Simulation summary

crystal; space group; functional; G0W0 electron lifetime at 2 eV [fs]; electron λ_inel (2 eV, G₀W₀) [nm]; electron λ_inel (5 eV, G₀W₀) [nm]; τ_h at 2 eV (G₀W₀) [fs]; inelastic scattering length of holes at 2 eV in the G0W0 approximation [nm]
WMo; Cmmm; G0W0@r2SCAN; 12.6; 7.0; 1.7; 16.8; 8.9
Sc₄SiN₃; P6₃/mmc; G0W0@r2SCAN; 6.3; 1.9; 0.4; 15.4; 3.5